DFT results

C7H5FeNO5 (space group P21/c) was studied in r2SCAN+rVV10, where its electrons per atom (filled shells, C 2p) equals 2.3, its band centre from the valence band top (filled shells, C 2p) equals -7.06 eV, its electrons per atom (filled shells, O 2p) equals 4.8 and its band centre from the valence band top (filled shells, O 2p) equals -5.97 eV. Within r2SCAN+rVV10, Tl2Bi2SnO6 (space group P-3) is found to have a mean electron mass of 0.51 electron masses. HfPdPt2 (space group P4/mmm) was studied in r²SCAN, where its states at the Fermi level per eV per atom of its element (Hf 5d) equals 0.076, its states at the Fermi level per eV per atom of its element (Pd 4d) equals 0.036 and its states at the Fermi level per eV per atom of its element (Pt 5d) equals 0.023. Hf2Ti4In2C (space group Immm) was studied in r²SCAN, where its electrons per atom (filled shells, Hf 5d) equals 3.1, its band centre from the Fermi level (filled shells, Hf 5d) equals -1.94 eV, its electrons per atom (filled shells, Ti 3d) equals 2.8, its band centre from the Fermi level (filled shells, Ti 3d) equals -1.55 eV, its electrons per atom (filled shells, In 5s) equals 1.1 and its band centre from the Fermi level (filled shells, In 5s) equals -6.37 eV. Within r2SCAN+rVV10, P63/mmc Cr2AlC(0001) on Pnma SrCaSi(001) is found to have a shortest distance across of 2.48 Å and an interface dipole of 2.36 eV. Ba6SiGeO2 (space group I-42m) was studied in PET-OMat-S (machine-learned potential), where its volume equals 31.8 Å³ per atom. Within G0W0 with spin-orbit coupling, Ag2BeGeSe4 (space group I-42m) is found to have a theoretical band gap of 0.85 eV. Nb4C3N (space group R-3m) was studied in r²SCAN, where its energy of formation equals -0.77 eV per atom. ZrMoPt4 (space group Pmmm) was studied in r²SCAN, where its density of states within about 0.2 eV of the Fermi level equals 0.579 states/eV per atom. Within r2SCAN-L, TaPd2 (space group Cmcm) (+1.6% equibiaxial strain in (001), other strain components zero) is found to have a density of states within about 0.2 eV of the Fermi level of 0.547 states/eV per atom. Within r2SCAN+rVV10, a-Te56Ge23Sb11Ag10 (remark: a learned potential made the glass; this method failed its lab check; its conductivities tend to be low) is found to have a Allen-Feldman thermal conductivity (100 K) of 0.147 W/(m K), a Allen-Feldman thermal conductivity (150 K) of 0.153 W/(m K), a Allen-Feldman thermal conductivity (200 K) of 0.155 W/(m K), a Allen-Feldman thermal conductivity (250 K) of 0.156 W/(m K), a Allen-Feldman thermal conductivity (400 K) of 0.157 W/(m K) and a Allen-Feldman thermal conductivity (500 K) of 0.158 W/(m K). Within r2SCAN+rVV10 with HSE06 band edges, trigonal La2O3(0001) grown on tetragonal BaTiO3(100), lattice match 2 is found to have a valence offset (film less substrate) of -0.0782 eV and a conduction offset (film less substrate) of 1.91 eV. Within r²SCAN, Lu4Zr3O12 (space group P-1) is found to have a highest phonon frequency of 743 cm-1, a mean phonon frequency of 338 cm-1, a Debye temperature of the mean phonon frequency of 648 K, a widest phonon gap of 10 cm-1, a zero point energy of 62.8 meV/atom and an isochoric specific heat at 298 K of 0.319 J/(g K). Within r²SCAN, Rb2LiAlH6 (space group P-3m1) is found to have an electron density of states mass of 0.46 m_e, an effective density of conduction states at 300 K of 7.7e+18 per cm³, a distance to the next conduction band of 1.87 eV, a hole mass of 1.2 m_e, a hole density of states mass of 3.1 m_e and an effective density of valence states at 300 K of 1.3e+20 per cm³. Within r²SCAN, SrNi3 (space group R-3m) is found to have an interband ε2 (0.5 eV) of 64, an interband ε2 (0.75 eV) of 25, an interband ε2 (1 eV) of 25, an interband ε2 (1.25 eV) of 21, an interband ε2 (1.5 eV) of 15 and an interband ε2 (2 eV) of 12. Sr7GeN6 (space group Pbcn) was studied in r²SCAN, where its energy of formation equals -0.76 eV per atom. Zr3Sn2 (space group P4/mbm) was studied in r²SCAN, where its plasma frequency equals 3.14 eV, its rms Fermi velocity equals 3.32 ×10⁵ m/s, its resistivity times mean free path equals 17.2 ×10⁻¹⁶ Ω m², its lowest plasma frequency equals 2.81 eV, its highest plasma frequency equals 3.72 eV and its resistivity times mean free path along best axis equals 12.2 ×10⁻¹⁶ Ω m². ZnGaAl2 (space group P4/mmm) was studied in r²SCAN, where its field gradient Vzz (Zn) equals -1.31 ×10²¹ V/m², its field gradient's asymmetry (Zn) equals 0.00, its quadrupole coupling size (Zn) equals 3.86 MHz, its highest NQR line (Zn) equals 1.16 MHz, its field gradient Vzz (Ga) equals -1.97 ×10²¹ V/m² and its field gradient's asymmetry (Ga) equals 0.00. MgAsS3 (space group C2/m) was studied in r2SCAN+rVV10 shifted to the HSE06 gap, where its refractive index at long wavelengths equals 2.41, its electronic permittivity equals 5.82, its refractive index at 589 nm equals 2.55, its birefringence at long wavelengths equals 0.309, its birefringence at 589 nm equals 0.352 and its Abbe number equals 14. Within r2SCAN+SOC, Mn2Co4Ga2C (space group I4/mmm) is found to have an orbital moments (spins along c, Co) of 0.020 μB, an orbital moments (spins along c, C) of -0.002 μB, an orbital moments (spins along a, Co) of 0.038 μB and an orbital moments (spins along a, C) of 0.000 μB. Within r²SCAN, Mg15Hf48MnN16 (space group Fmm2) is found to have a shear modulus of 80 GPa and a Young's modulus of 197 GPa. The (100) surface of Ba2IrO5 (space group Pnma) (ending in Ba (out of BaIr) over 2 O, O, Ir (out of BaIr) and BaO) was studied in r²SCAN, where its moment within spheres of topmost atoms (Ir) equals 0.94 μB. Hf3Ru4P4 (space group Immm) was studied in r²SCAN, where its mean Bader charge (Hf) equals 1.72 e, its mean Bader charge (Ru) equals -0.38 e and its mean Bader charge (P) equals -0.91 e. Ca2ZnAsP (space group Cmc2_1) was studied in r²SCAN (remark: signs depend on the cell's orientation), where its piezoelectric stress coefficient (e15) equals -0.02 C/m², its piezoelectric stress coefficient (e24) equals -0.41 C/m², its piezoelectric stress coefficient (e31) equals 0.05 C/m², its piezoelectric stress coefficient (e32) equals -0.59 C/m² and its piezoelectric stress coefficient (e33) equals 0.70 C/m². Within HSE06+SOC, electrons in the conduction band of Bi2AsS2 (space group C2/m) is found to have a Seebeck coefficient at 600 K (doping 1e+18 per cm³) of -28 μV/K, a Seebeck coefficient at 600 K (doping 1e+19 per cm³) of -149 μV/K, a Seebeck coefficient at 600 K (doping 1e+20 per cm³) of -146 μV/K and a Seebeck coefficient at 600 K (doping 1e+21 per cm³) of -52 μV/K. LaAc2ThP4 (space group P2/m) was studied in r2SCAN+rVV10, where its width of hyperbolic range equals 0.00 eV and its mean interband ε2 from 800 to 2500 nm equals 0.59. Ni6GaTe2 (space group I4mm) was studied in r²SCAN, where its reflectance (450 nm) equals 49 %, its reflectance (550 nm) equals 62 %, its reflectance (633 nm) equals 64 % and its reflectance (650 nm) equals 65 %. Ba3Rh3In (space group Cmcm) was studied in r²SCAN, where its field gradient Vzz (In) equals 19.8 ×10²¹ V/m², its field gradient's asymmetry (In) equals 0.70, its quadrupole coupling size (In) equals 369 MHz and its highest NQR line (In) equals 59.0 MHz. Within r2SCAN+rVV10 with HSE06 band edges, monoclinic AlGa3N4(010) [wurtzite (11-20)] grown on NaCl-type KI(110) is found to have a valence offset (film less substrate) of 0.332 eV and a conduction offset (film less substrate) of -0.647 eV. V2MnFeRu4 (space group I4/mmm) was studied in PBEsol (remark: without LO-TO splitting), where its top optical phonon equals 286 cm⁻¹. MgHg2CdTe4 (space group I-4) was studied in HSE06, where its net moment equals 0.00 μB per atom. La2CuZnSi2 (space group P-6m2) was studied in r²SCAN, where its site moments (La) equals 0.07 μB.